Calculated properties

SrHg2CdF8 (I-4m2, no. 119) by r2SCAN => unit-cell volume 345.4 Å³, number of atoms in the cell 24, volume per atom 14.39 Å³
alpha-indium(I) chloride (P213, no. 198) by r2SCAN+rVV10 => unit-cell volume 1793 Å³, number of formula units Z 32
lithium aluminum telluride (R-3m, no. 166) by optB88-vdW => unit-cell volume (hexagonal axes, 12 atoms) 301.4 Å³
Rb2Pa2PuTe6 (C2/m, no. 12) by r2SCAN+rVV10 => unit-cell volume 907.7 Å³, number of formula units Z 2
Ti4TaCo3 (P4/mmm, no. 123) by r2SCAN+rVV10 => unit-cell volume 111.2 Å³, number of formula units Z 1
SnHf2SiO8 (Immm, no. 71) by PBEsol => unit-cell volume 267.5 Å³, number of atoms in the cell 24
Ta2Ni2AlIn (P-4m2, no. 115) by HSE06 => unit-cell volume 99.16 Å³, number of atoms in the cell 6
Hf3ZrNb2N6 (P-3m1, no. 164) by MACE-MPA-0 (machine-learned potential) => unit-cell volume 138.7 Å³, number of formula units Z 1, volume per atom 11.56 Å³
Ni7Ge4 (Imm2) by MACE-MPA-0 (machine-learned potential) => unit-cell volume 273.4 Å³, number of atoms in the cell 22
K2Sb4O7 (C2/c, no. 15) by r2SCAN => unit-cell volume (Z = 4) 1063 Å³
EuCuScTe3 (Cmcm, no. 63) by HSE06 => unit-cell volume 663.1 Å³, number of atoms in the cell 24
TlAlTe2 (I-4m2, no. 119) by PBE => unit-cell volume (8 atoms) 264.8 Å³
MgLi2SiS4 (I-42m, no. 121) by SCAN => unit-cell volume 319.2 Å³, number of atoms in the cell 16
vanadium pentoxide (Cm, no. 8) by r2SCAN+U+rVV10 => unit-cell volume (14 atoms) 156.9 Å³, volume per atom 11.21 Å³
LiCaN (Pnma, no. 62) by optB86b-vdW => unit-cell volume 168.7 Å³, number of atoms in the cell 12
AsSCl (P21/c) by r2SCAN+rVV10 => unit-cell volume 296.9 Å³, number of atoms in the cell 12